Computed values

In4Bi3SbS8 (R-3m) by MACE-MPA-0 (machine-learned potential) => cell volume (hexagonal axes) 1242 Å³, number of formula units Z 3
In4N3As (P3m1) by GGA-PBEsol => unit cell volume (8 atoms) 144.8 Å³
La2Pd2Ag (Cmmm) by GGA-PBEsol => unit-cell volume (Z = 2) 235.3 Å³
Se₃S₅ (Cm, No. 8) by PBE+D3(BJ) => volume of the conventional unit cell (16 atoms) 343.8 Å³, volume per atom 21.49 Å³
MgRbH₂F (P4/mmm, No. 123) by HSE06 hybrid DFT => conventional cell volume (5 atoms) 68.63 Å³, volume per atom 13.73 Å³
GaAlSbBi (Pmm2, No. 25) by SevenNet-0 (machine-learned potential) => conventional cell volume (Z = 1) 127.3 Å³, volume per atom 31.84 Å³
Y-Au-Cu compound YAuCu₄ (F4̄3m, No. 216) by GGA-PBE => conventional cell volume (Z = 4) 365.1 Å³
InBAl₂P₄ (Pm, No. 6) by PET-OMat-S+D3(BJ) (machine-learned potential) => unit-cell volume 150.7 Å³, number of atoms in the cell 8, volume per atom 18.84 Å³
ordered Cs₀.₈₇₅Li₀.₁₂₅Pb (C2/c, No. 15) by r²SCAN+rVV10 => cell volume 2872 Å³, number of atoms in the cell 64
C (R-3m) by r²SCAN+rVV10 => conventional cell volume (hexagonal axes, 12 atoms) 107.0 Å³, volume per atom 8.919 Å³
TaWSi₂ (tantalum tungsten silicide) (R3̄m, No. 166) by r2SCAN meta-GGA => cell volume V (hexagonal axes, 12 atoms) 194.8 Å³
InNiSb (indium nickel antimonide) (F4̄3m, No. 216) by SevenNet-0 (machine-learned potential) => unit cell volume 244.9 Å³, number of formula units Z 4
Cr₂TiO₆ (chromium titanium oxide) (P4₂/mnm, No. 136) by r2SCAN meta-GGA => volume of the conventional unit cell 175.5 Å³, number of formula units Z 2, volume per atom 9.750 Å³
La₂Ir₉B₆ (lanthanum iridium boride) (P6/mmm, No. 191) by r2SCAN meta-GGA => volume of the unit cell 240.9 Å³, number of atoms in the cell 17, volume per atom 14.17 Å³
Cs₂MgH₄ (cesium magnesium hydride) (I4/mmm, No. 139) by DFT-LDA => unit-cell volume 247.1 Å³, number of atoms in the cell 14
Nb-Mo-Fe-Ni compound Nb₈Mo₆FeNi (Fmmm, No. 69) by PET-MAD-S 1.6 (machine-learned potential) => volume of the conventional unit cell 1035 Å³, number of formula units Z 4
Zr₃Ni₃Sb₄ (zirconium nickel antimonide) (I4̄3d, No. 220) by r2SCAN meta-GGA => unit-cell volume 752.4 Å³, number of atoms in the cell 40
CaPtO3 (Cmcm) by r2SCAN meta-GGA => unit-cell volume 228.4 Å³, number of formula units Z 4, volume per atom 11.42 Å³
ordered Na₀.₅Li₀.₅Se (P3̄m1, No. 164) by PET-OMAD-S+D3(BJ) (machine-learned potential) => cell volume (16 atoms) 327.7 Å³, volume per atom 20.48 Å³
Ca-Ni-Ga compound CaNiGa (P4/nmm, No. 129) by GGA-PBEsol => unit cell volume (6 atoms) 116.5 Å³, volume per atom 19.42 Å³
Li2O (P42/mnm) by MACE-MPA-0 (machine-learned potential) => volume of the conventional unit cell 59.08 Å³, number of atoms in the cell 6
Ba3MgP2O (P4/mmm) by PBEsol+U => volume of the conventional unit cell 219.0 Å³, number of formula units Z 1
CaHfCu2 (P4/mmm) by r²SCAN+rVV10 => conventional cell volume 75.74 Å³, number of formula units Z 1
Li₂GeS₃ (C2/m, No. 12) by r2SCAN meta-GGA => unit-cell volume (Z = 4) 397.7 Å³
NaGeB₃ (Cm, No. 8) by r2SCAN meta-GGA => cell volume V (Z = 12) 745.2 Å³
NaS (sodium sulfide) (Cmce, No. 64) by r2SCAN meta-GGA (remark: doubtful: it relaxed to a cell whose proportions differ from the given one's by over 8%) => cell volume (16 atoms) 355.7 Å³
Pd-Bi compound Pd₃Bi₄ (C2/m, No. 12) by r2SCAN meta-GGA => cell volume V (14 atoms) 331.5 Å³
LaSb2 (P4/nmm) by r2SCAN meta-GGA => conventional cell volume (6 atoms) 186.4 Å³
CrHfTe4 (P2/m) by r²SCAN+rVV10 => unit cell volume 170.8 Å³, number of atoms in the cell 6, volume per atom 28.47 Å³
K₆Na₈Mn₂O₉ (potassium sodium manganese oxide) (P3̄, No. 147) by PBE+U => volume of the unit cell (25 atoms) 439.2 Å³
Si₃Ge₂C (Cmc2₁, No. 36) by GFN1-xTB (tight binding) => volume of the conventional unit cell (Z = 4) 434.6 Å³, volume per atom 18.11 Å³
WRh7 (Fm-3m) by GGA-PBEsol => conventional cell volume (32 atoms) 438.4 Å³